Computed values

According to PBE, K2PdAs2 (Cmcm) has a unit cell volume of 559.8 Å³, a number of formula units Z of 4 and a volume per atom of 27.99 Å³.

At the r2SCAN level, Fe(N2H4)(PO4) (Pccn) shows a unit cell volume (48 atoms) of 422.9 Å³.

At the LDA level, AuGaTe₂ (I-42d, No. 122) shows a unit cell volume (16 atoms) of 457.8 Å³ and a volume per atom of 28.62 Å³.

At the PBEsol level, Y₂Sc₃N₅ (C2/m, No. 12) shows a unit cell volume (Z = 2) of 249.4 Å³.

According to r2SCAN, UNi₄B (P6/mmm, No. 191) has a unit cell volume (Z = 2) of 146.3 Å³.

At the r2SCAN level, SrRh6As4 (I4/mmm) shows a unit cell volume (22 atoms) of 381.9 Å³ and a volume per atom of 17.36 Å³.

According to PBEsol, ScLiZnAl (F-43m, No. 216) has a unit cell volume of 252.6 Å³ and a number of formula units Z of 4.

According to LAK, MgCdAg2 (Fm-3m) has a unit cell volume of 319.8 Å³ and a number of formula units Z of 4.

At the r2SCAN+rVV10 level, Na4Bi2Te (C2/m) shows a unit cell volume (Z = 2) of 416.2 Å³.

At the r2SCAN+U level, Cu3ScIn2O6 (P63/mcm) shows a unit cell volume of 322.1 Å³ and a number of formula units Z of 2.

According to r2SCAN, Zr₆Co₂N (P2₁/c, No. 14) has a unit cell volume of 325.1 Å³ and a number of atoms in the cell of 18.

At the r2SCAN-L level, YScAg₃ (Cmcm, No. 63) shows a unit cell volume (Z = 4) of 419.9 Å³.

According to PET-OMAD-S (machine-learned potential), Ga3AlN2Sb2 (Pmm2) has a unit cell volume (8 atoms) of 147.1 Å³ and a volume per atom of 18.39 Å³.

According to WC, SrCaF₄ (P4/mmm, No. 123) has a unit cell volume of 87.71 Å³ and a number of formula units Z of 1.

At the MACE-MPA-0 (machine-learned potential) level, HfZrO4 (R-3m) shows a unit cell volume (hexagonal axes) of 200.9 Å³ and a number of atoms in the cell of 18.

At the GFN1-xTB (tight binding) level, AlB5P6 (P-62m) shows a unit cell volume of 209.8 Å³ and a number of formula units Z of 1.